Simulation summary

r2SCAN gives the point defect V_Au^{0} in NbAu2 [#191] (Au-rich regime) a ΔEf of 1.21 eV.
r2SCAN predicts that the WCo3 (11-20) surface [#187] has a surface energy of 2.17 J m-2.
r2SCAN gives the Y5Zr3N8 (0001) surface [#166] (outermost layer half a layer of Y, subsurface 4 N) a work function Φ of 3.47 eV.
r2SCAN+rVV10 gives cubic praseodymium dihydride (110)/cubic lead sulfide (100) a minimum interfacial distance of 2.79 angstrom.